## CaNiAl4Ge2 (calcium nickel aluminum germanide) (R-3m)
DFT (r2SCAN) results
volume: 18.9 Å³ per atom

## La2PdAgO6 (lanthanum palladium silver oxide) (R-3), on the lattice of La2PdCuO6
DFT (r2SCAN) results
mean distance to the nearest neighbour: 2.055 Å
mean distance from the Ag site to its 6 nearest neighbours: 2.091 Å

## CsLa4AlTiTa4O20 (P-1)
DFT (r2SCAN) results
bulk modulus: 53 GPa

## La2SiO4(CO3) (P-1), p-type conduction
r2SCAN + SOC results
highest power factor over relaxation time (300 K): 7.4 ×10¹⁰ W/(m K² s)
highest power factor over relaxation time (600 K): 12 ×10¹⁰ W/(m K² s)
highest power factor over relaxation time (900 K): 13 ×10¹⁰ W/(m K² s)

## GaBNAs (P-6m2), at 0.5 GPa
rev-vdW-DF2 results
lowest optical phonon at the zone centre (negative if imaginary): 31.61 cm⁻¹

## Sr3TcN3 (strontium technetium nitride) (R-3)
DFT (r2SCAN) results
absorption of a small sphere in water (400 to 700 nm): 13 μm²/μm³
absorption of a small sphere in water (700 to 1350 nm): 8.5 μm²/μm³

## Bi2O2Se(103) covered by Cs(110)
r2SCAN+rVV10 results
shortest distance across: 2.81 Å

## Sc-Au-Zn compound ScAu6Zn8 (R-3)
DFT (r2SCAN) results
mean Bader charge (Sc): 1.66 e
mean Bader charge (Au): -0.94 e
mean Bader charge (Zn): 0.50 e

## Ta2Te (P4/nmm)
vdW-DF3-opt2 results
density of states within about 0.2 eV of the Fermi level: 0.702 states/eV per atom

## CeTaN2S (P4mm)
hybrid DFT (HSE06) results
calculated least direct gap: 1.09 eV

## Ca-Y-Au compound CaYAu2 (P4/mmm)
DFT (r2SCAN) results
absorption of a small sphere in water (400 to 700 nm): 34 μm²/μm³
absorption of a small sphere in water (700 to 1350 nm): 5.9 μm²/μm³

## Sc5TiAs6 (scandium titanium arsenide) (C2/m)
DFT (r2SCAN) results
permittivity at 633 nm (ε1): 9.9
permittivity at 633 nm (ε2): 14